First-principles data

When Mg3Y2As4 in P-43m is calculated with MACE-MPA-0 (machine-learned potential), the volume of the unit cell is 265.4 Å³ and the number of atoms in the cell is 9.